{"compound": "As₂K₂O₆Pu", "space_group": "C2/m", "method": "r2SCAN", "theoretical minimum direct energy gap [eV]": 1.17}
{"compound": "half-Heusler GePtTi", "system": "V(Ti) defect", "method": "r2SCAN with HSE06 band edges", "ZPL (h⁺ capture at q = -4) [eV]": 0.82, "relaxation energy E_rel (hole capture, initial charge -4) [eV]": 0.06, "emission peak energy for radiative hole capture in charge state -4 [eV]": 0.76, "emission FWHM at room temperature for hole capture in charge state -4 [eV]": 0.13}
{"compound": "Cs₂O₂Se₂U", "space_group": "C2/m", "system": "at a temperature of 300 K", "method": "r2SCAN+rVV10", "median free path ℓ of the phonons that carry heat [nm]": 14, "median speed of heat-carrying phonons [km s⁻¹]": 1.4, "median heat-carrier lifetime [ps]": 9.3}
{"compound": "AlBiPd₂Zr₂", "space_group": "I4̄2d", "method": "r2SCAN", "EFG Vzz (Zr) [×10²¹ V/m²]": -4.52, "ηQ(Zr)": 0.98, "Zr quadrupolar coupling magnitude [MHz]": 19.2, "highest Zr NQR frequency [MHz]": 5.11, "EFG Vzz (Al) [×10²¹ V/m²]": -0.26, "ηQ(Al)": 0.00}
{"compound": "Sr3Ir4Sn4", "space_group": "I-43m", "method": "r2SCAN", "phonon energy at which the cumulative resistivity at 77 K reaches 50% of its total [meV]": 11}
{"compound": "CaCo₄N₄Sr", "space_group": "I422", "method": "PBEsol+DMFT", "maximum long-time d-shell magnetic moment in the paramagnetic phase [μ_B]": 0.100, "largest instantaneous d-shell moment m_inst [μ_B]": 1.502, "mass enhancement factor": 1.345}
{"compound": "monoclinic HfO2", "space_group": "P21/c", "system": "Ca on Hf's site next to F on O's site", "method": "HSE06", "metastable (1-/0) level relative to the valence band maximum [eV]": 0.69, "metastable (1-/0) level's depth below the conduction band minimum [eV]": 5.00}
{"compound": "alpha-GeTe", "space_group": "R3m", "system": "Naᵢ defect, defect formation energy minimized over growth conditions", "method": "r2SCAN+rVV10 with HSE06 band edges", "formation energy at the VBM for charge state +1 [eV]": 1.76, "formation energy at the VBM for charge state 0 [eV]": 2.49}
{"compound": "K2Tl3GaI6", "space_group": "C2/m", "method": "r2SCAN+rVV10", "average Bader volume per K atom [Å^3]": 22.2, "average Bader volume per Tl atom [Å^3]": 34.0, "average Bader volume per Ga atom [Å^3]": 26.3, "average Bader volume per I atom [Å^3]": 53.5}
{"compound": "MgS₄Sc₂ thiospinel", "system": "(100) face, half a plane of Mg termination above 2 S", "method": "r2SCAN", "mean surface excess energy per unit area [J m⁻²]": 0.59, "average tensile surface stress (τ11 + τ22)/2 [N/m]": 1.6}
{"compound": "Ag6W3O8(TeO3)4", "space_group": "C2/c", "system": "interstitial H, in equilibrium with the phases into which the crystal would decompose", "method": "r2SCAN with HSE06 band edges", "formation energy at the VBM for charge state +1 [eV]": -1.17, "formation energy at the VBM for charge state -1 [eV]": 4.41}
{"compound": "OS₂Y₂", "space_group": "Ibam", "method": "r2SCAN", "effective mass of electrons [m0]": 0.41}
{"compound": "Ge₃Mn₂Ti₃", "space_group": "P6₃/mcm", "method": "r2SCAN", "EFG Vzz (Ti) [×10²¹ V/m²]": -2.28, "ηQ(Ti)": 0.06, "Ti quadrupolar coupling magnitude [MHz]": 13.6, "highest Ti NQR frequency [MHz]": 2.92, "EFG Vzz (Mn) [×10²¹ V/m²]": -3.02, "ηQ(Mn)": 0.00}
{"compound": "As₂BaF₁₂", "space_group": "P1", "method": "r2SCAN+rVV10", "constant-volume specific heat (Cv, 298 K) [J/g·K]": 0.565}
{"compound": "Ta4C3N", "space_group": "Pm-3m", "system": "neutral Ta vacancy, site 3c at 0 0.5 0.5, Ta-rich", "method": "r2SCAN", "formation energy without structural relaxation [eV]": 2.41, "change in total magnetization [μ_B]": 0.0}
{"compound": "CaCu₃Ga₄", "space_group": "P4/mmm", "method": "r2SCAN", "theoretical band gap [eV]": 0.0}
{"compound": "LuRu2Si2", "space_group": "I4/mmm", "method": "r2SCAN", "G [GPa]": 84, "modulus of elasticity [GPa]": 217}
{"compound": "CuNiSi₂Y", "space_group": "I4̄m2", "system": "V(Si)[0] defect, supercell of 25 atoms", "method": "r2SCAN", "density of states N(E) averaged over approximately EF ± 0.4 eV [states/eV per atom]": 0.458}
{"compound": "CrMn₂Pt₉", "space_group": "P4/mmm", "method": "r2SCAN", "B0 [GPa]": 232}
{"compound": "Sr12Ag2TlIn", "space_group": "Cmmm", "method": "mBEEF", "density of states N(E) averaged over approximately EF ± 0.4 eV [states/eV per atom]": 0.875}
{"compound": "Br₈Li₆Ni", "space_group": "Fm3̄m", "method": "r2SCAN+U", "VB1–VB2 splitting in the spin channel of the VBM [eV]": 0.09}
{"compound": "H₄Hf₃O₄", "space_group": "C2/m", "method": "r2SCAN", "density ρ [g/cc]": 10.45, "cohesive energy [eV/atom]": 5.77}
{"compound": "Ag₂Br₆LiRh", "space_group": "R3", "method": "r2SCAN+rVV10", "effective mass of electrons [m0]": 3.40}
{"compound": "Fe₂RhTi₃", "space_group": "P4/mmm", "method": "r2SCAN", "nearest-neighbour bond length d(Ti–Fe) [angstrom]": 2.55, "nearest-neighbour bond length d(Ti–Rh) [angstrom]": 2.68}
{"compound": "CaCd₂S₄Zn", "space_group": "R3m", "method": "HISS", "theoretical smallest direct gap [eV]": 2.919, "reciprocal of the direction-averaged inverse hole effective mass [m0]": 0.656}
{"compound": "Al₂Au₇Cu₂", "space_group": "Immm", "method": "r2SCAN", "E_form [eV/atom]": -0.2}
{"compound": "amorphous silicon zirconium boron oxide (Zr/(Si+Zr+B) = 0.23, B/(Si+Zr+B) = 0.15)", "method": "r2SCAN", "remark": "a learned potential made the glass", "DC dielectric constant": 6.108}
{"compound": "Hf₃VZn₈", "space_group": "R3m", "method": "r2SCAN with spin–orbit coupling", "net spin magnetization [T]": 0.08}
{"compound": "Ba2HfNb4O9", "space_group": "P4/mmm", "method": "r2SCAN", "B0 [GPa]": 191}
{"compound": "GeRu₃Si₂", "space_group": "Pmma", "system": "(001) face", "method": "r2SCAN", "remark": "on (001), O next to Ge, H to Ru", "r2SCAN E_act for surface dissociation of H₂O (gas-phase initial state) [eV]": 0.93, "ΔE‡_diss(H₂O*, r²SCAN) [eV]": 1.16, "transition-state energy ETS for dissociative adsorption of H₂O (r²SCAN) [eV]": 0.93, "final-state energy for H₂O dissociation onto adjacent sites (r2SCAN) [eV]": 0.06}
{"compound": "AgCuIn₂Te₄", "space_group": "I4̄", "method": "HSE06 with spin–orbit coupling", "undoped Seebeck coefficient at 600 K [μV/K]": -413, "undoped Seebeck coefficient at 900 K [μV/K]": -264}
{"compound": "Co₃Li₃MnO₈", "space_group": "C2/m", "method": "r2SCAN+U", "theoretical band gap [eV]": 1.9}